Crystal & Symmetry & Method & Unit cell volume [Å³] & Number of atoms in the cell \\
\hline
zinc-blende GaP & F-43m & GFN1-xTB (tight binding) & 180.2 & 8 \\